| compound | space group | method | strongest Raman line efficiency [×10⁻⁹ per cm per sr] | total Raman efficiency [×10⁻⁹ per cm per sr] |
|---|---|---|---|---|
| Mn3ZnC | Pm-3m | r²SCAN | 0 | 0 |
| Cu7Al | Fm-3m, cubic | r²SCAN | 0 | 0 |